{"compound": "RhCoNi2Ag2", "space_group": "P1", "method": "PBEsol", "remark": "another spin order may be lower", "magnetic moment [μB/formula unit]": 3.50}
{"compound": "Mn2Fe3Ni2", "space_group": "I4mm", "method": "r²SCAN", "remark": "doubtful; another spin order may be lower", "magnetic moment [μB/formula unit]": 8.99}
{"compound": "iron oxyfluoride", "space_group": "Pbam", "method": "r²SCAN+U", "magnetic moment [μB/formula unit]": 0.00}
{"compound": "Sc2Ti2N3", "space_group": "C2/m", "method": "r²SCAN", "magnetic moment [μB/formula unit]": 1.11}
{"compound": "KSn2Cl5", "space_group": "I4/mcm", "method": "HSE06+D3", "magnetic moment [μB/formula unit]": 0.00}
{"compound": "fluorite-type strontium chloride", "space_group": "Fm-3m", "method": "r²SCAN", "magnetic moment [μB/formula unit]": 0.00}
{"compound": "BiV3O9", "space_group": "C2221", "method": "r²SCAN", "magnetic moment [μB/formula unit]": 0.00}
{"compound": "Cu3O4", "space_group": "C2/m", "method": "r²SCAN+U", "remark": "the magnetic order is undecided", "magnetic moment [μB/formula unit]": 1.00}
{"compound": "Be2AlB", "space_group": "I4mm", "method": "r²SCAN", "magnetic moment [μB/formula unit]": 0.00}
{"compound": "GaGe2", "space_group": "Imm2", "method": "r²SCAN", "magnetic moment [μB/formula unit]": 0.00}
{"compound": "Sc3ZnB5", "space_group": "Cmcm", "method": "PBEsol", "magnetic moment [μB/formula unit]": 0.00}
{"compound": "Ti2MoCd", "space_group": "P4/mmm", "method": "r²SCAN+rVV10", "magnetic moment [μB/formula unit]": 0.00}